Simulation summary

| compound | symmetry | method | result | measured |
|---|---|---|---|---|
| Bi3Sb | R3m, No. 160 | r2SCAN+rVV10 | energy above the hull (EAH) 9 meV atom⁻¹; atomisation energy per atom 2.61 eV atom⁻¹; total DOS at the Fermi energy 0.06 per eV per atom; Sommerfeld parameter γ from the bare DOS at EF 0.56 mJ/(mol K²); mass per unit volume 9.06 g/cm^3; spin-orbit-corrected formation energy per atom 0.013 eV atom⁻¹ | - |
| YPt2In | P6_3/mmc, No. 194 | r2SCAN | vibrational contribution to the entropy at 50 K 26.4 J/(mol K); vibrational contribution to the entropy at 100 K 71.2 J/(mol K); vibrational contribution to the entropy at 200 K 132.4 J/(mol K); vibrational contribution to the entropy at 298 K 170.4 J/(mol K); vibrational contribution to the entropy at 600 K 239.2 J/(mol K); vibrational contribution to the entropy at 1000 K 290.0 J/(mol K) | - |
| C54 TiSi2 | Fddd, No. 70 | r2SCAN+DMFT at 600 K with a fixed double counting | minimum of the magnetic-ion character at the VBM and at the CBM (DMFT, 0 if gapless or if the gap is set by a wide band) 0.00 %; electronic heat capacity coefficient by DMFT 2.64 mJ/(mol K²) | Sommerfeld coefficient = 3.36 mJ/(mol K²) (face-centred orthorhombic, single crystal, low-temperature heat capacity) |
| NbIrCuAl5 | P3m1, No. 156 | PBEsol+DMFT | Sommerfeld constant 11.408 mJ/(mol K²) | - |
| ScZr3C | Pm-3m, No. 221 | r2SCAN | wavenumber of the lowest-lying optical phonon at the Brillouin zone centre (negative if imaginary) 130.8 cm^-1; average linear thermal expansion coefficient at 300 K 5.394 ×10⁻⁶ K⁻¹; heat-capacity-weighted average of the mode Grüneisen parameters at 300 K 1.018; heat capacity at 300 K under constant pressure 116.00 J/(mol K); standard entropy at 298.15 K 153.60 J/(mol K) | - |
| Y3Mn2Ga9 | Immm, No. 71 | r2SCAN | energy above the hull (EAH) 23 meV atom⁻¹; atomisation energy per atom 3.72 eV atom⁻¹; total DOS at the Fermi energy 0.29 per eV per atom; Sommerfeld parameter γ from the bare DOS at EF 9.5 mJ/(mol K²); mass per unit volume 6.60 g/cm^3 | - |
| NiAuAs4 | P2_1/c, No. 14 | r2SCAN | energy above the hull (EAH) 30 meV atom⁻¹; atomisation energy per atom 3.39 eV atom⁻¹; total DOS at the Fermi energy 0.44 per eV per atom; Sommerfeld parameter γ from the bare DOS at EF 6.24 mJ/(mol K²); mass per unit volume 8.58 g/cm^3; spin-orbit-corrected formation energy per atom -0.142 eV atom⁻¹ | - |
| FeNi3B4 | Pmm2, No. 25 | PBEsol+DMFT | Sommerfeld constant 27.616 mJ/(mol K²) | - |
| Pd3Sn with 2/5 substitution of Sn atoms by Pb | - | r2SCAN | excess volume relative to the pure elements -11.28 %; formation energy relative to the pure elements -0.4546 eV/atom; energy above competing phases 0.0009 eV/atom | - |
| VMo2 | I4/mmm, No. 139 | PET-OMAD-S (machine-learned potential) | wavenumber of the lowest-lying optical phonon at the Brillouin zone centre (negative if imaginary) 202.3 cm^-1; average linear thermal expansion coefficient at 300 K 5.493 ×10⁻⁶ K⁻¹; CTE perpendicular to c at 300 K 4.928 ×10⁻⁶ K⁻¹; linear expansion coefficient α∥c at 300 K 6.623 ×10⁻⁶ K⁻¹; heat-capacity-weighted average of the mode Grüneisen parameters at 300 K 1.458; heat capacity at 300 K under constant pressure 69.00 J/(mol K) | - |
| Pt2Ga | P63/mmc | r2SCAN | energy above the hull (EAH) 47 meV atom⁻¹; atomisation energy per atom 5.26 eV atom⁻¹; total DOS at the Fermi energy 0.23 per eV per atom; Sommerfeld parameter γ from the bare DOS at EF 1.59 mJ/(mol K²); mass per unit volume 16.96 g/cm^3; spin-orbit-corrected formation energy per atom -0.487 eV atom⁻¹ | - |
| HfRuAl | P-62m, No. 189 | r2SCAN | energy above the hull (EAH) 89 meV atom⁻¹; atomisation energy per atom 6.09 eV atom⁻¹; total DOS at the Fermi energy 0.66 per eV per atom; Sommerfeld parameter γ from the bare DOS at EF 4.68 mJ/(mol K²); mass per unit volume 10.2 g/cm^3; spin-orbit-corrected formation energy per atom -0.676 eV atom⁻¹ | - |